| compound | symmetry | theory | result |
|---|---|---|---|
| plutonium aluminum boride (PuAlB4) | Pbam | r2SCAN meta-GGA | absolute value of the spin moment μS at the Pu site (SOC included) 4.18 μB |
| actinium vanadium germanide (AcVGe3) | P6_3/mmc | r2SCAN meta-GGA | absolute value of the spin moment μS at the V site (SOC included) 1.77 μB |
| calcium bismuth ruthenium oxide (CaBiRuO6) | P-31c | r2SCAN meta-GGA | absolute value of the spin moment μS at the Ru site (SOC included) 1.44 μB |
| Nb2WMn intermetallic | Fm-3m | r2SCAN meta-GGA | absolute value of the spin moment μS at the Mn site (SOC included) 2.69 μB |
| mercury chromium fluoride (HgCrF5) | C2/c | r2SCAN+U | absolute value of the spin moment μS at the Cr site (SOC included) 2.39 μB |
| cerium gallium tin chloride (CeGaSn2Cl8) | P-1 | r2SCAN+U | absolute value of the spin moment μS at the Ce site (SOC included) 0.98 μB; net spin moment with SOC 0.99 μB per formula unit |
| manganese platinum germanide (MnPt6Ge) | P4/mmm | r2SCAN meta-GGA | absolute value of the spin moment μS at the Mn site (SOC included) 4.16 μB |
| potassium plutonium zirconium sulfide (K3Pu2ZrS6) | C2/m | r2SCAN+rVV10 | absolute value of the spin moment μS at the Pu site (SOC included) 4.67 μB; absolute value of the spin moment μS at the Zr site (SOC included) 0.27 μB; net spin moment with SOC 10.68 μB per formula unit |